First-principles data

When NiAuZn in No. 8 is calculated with r²SCAN, the real part of the dielectric function at 633 nm is -3.9 and the imaginary part of the dielectric function at 633 nm is 19.
When perovskite KZnF3 in Pm-3m is calculated with PBE+D3, the ΔH_f is -2.58 eV/atom.
We ran HSE06+D3 on Zr3S4Se2 in P31m and found that its volume per atom is 24.1 Å3/atom.
We ran HSE06 + SOC on holes in ordered W0.75Mo0.25Se2 in No. 187 and found that its thermoelectric power at 600 K and a carrier density of 1e+18 cm⁻³ is 616 uV/K, its thermoelectric power at 600 K and a carrier density of 1e+19 cm⁻³ is 418 uV/K, its thermoelectric power at 600 K and a carrier density of 1e+20 cm⁻³ is 225 uV/K and its thermoelectric power at 600 K and a carrier density of 1e+21 cm⁻³ is 62 uV/K.
When CsLi6IrO6 in No. 166 is calculated with r²SCAN, the ΔH_f is -1.72 eV/atom.
We ran r²SCAN on Ba3Zn2In3 in No. 63 and found that its ε_2^inter(3 eV) is 13 and its ε_2^inter(5 eV) is 3.9.
When rhombohedral Sb2Te3 in R-3m is calculated with r2SCAN+U+rVV10, the sliding barrier ΔE_slide is 2.81 meV/Å².
When Cs3CaZn2F9 in No. 164 is calculated with r²SCAN, the distance to the convex hull is 27 meV/atom, the cohesive energy per atom is 4.09 eV/atom and the density is 5.12 g/cm^3.
We ran r²SCAN on Tb3Pt2Ga9 in No. 71 and found that its ω_p is 3.99 eV, its √⟨v_F²⟩ is 6.33 ×10⁵ m/s, its bulk resistivity × electron mean free path is 20.8 ×10⁻¹⁶ Ω m², its smallest principal plasma frequency is 2.83 eV, its highest plasma frequency ω_p in any direction is 4.52 eV and its ρλ along the most favorable axis is 16.2 ×10⁻¹⁶ Ω m².
When RuAl(110) deposited on Mo2C(111) is calculated with r2SCAN+rVV10, the separation work is 3.60 J/m^2, the work of adhesion W_ad (at most 2γ_metal) is 3.60 J/m^2, the Young contact angle θ_Y is 70 deg and the interfacial distance is 1.66 Å.
When LaEuBr4 in C2/c is calculated with r2SCAN+rVV10, the average Bader charge of La is 1.48 e, the average Bader charge of Eu is 1.54 e and the average Bader charge of Br is -0.75 e.
We ran r2SCAN+rVV10 on Cs2Ge2S5 in C2/c and found that its per-axis rms displacement of Cs atoms from equilibrium at 0 K is 0.052 Å, its per-axis rms displacement of Ge atoms from equilibrium at 0 K is 0.046 Å and its per-axis rms displacement of S atoms from equilibrium at 0 K is 0.062 Å.
When Zr2FeGa3 in No. 8 is calculated with r²SCAN, the magnetic moment per atom is 0.00 μ_B/atom.
We ran AM05 on a neutral La interstitial in LaRuCoB2 in I-4m2 (25-atom cell) and found that its D(E) averaged from about 0.4 eV below to about 0.4 eV above E_F is 0.470 states/eV per atom.
We ran r2SCAN+rVV10 with HSE06 band edges on the SiB3(100) [Imma]/YNiSb(100) [F-43m] heterointerface and found that its valence band lineup (film measured from the substrate) is -1.17 eV and its conduction band lineup (film measured from the substrate) is 0.62 eV.
When FeNi3B2 in No. 42 is calculated with r²SCAN, the number of 3d electrons per iron atom in filled states is 6.7, the Fe 3d-band center vs. E_F (occupied states) is -3.17 eV, the number of 3d electrons per nickel atom in filled states is 8.8, the Ni 3d-band center vs. E_F (occupied states) is -2.47 eV, the number of 2p electrons per boron atom in filled states is 2.8 and the B 2p-band center vs. E_F (occupied states) is -5.34 eV.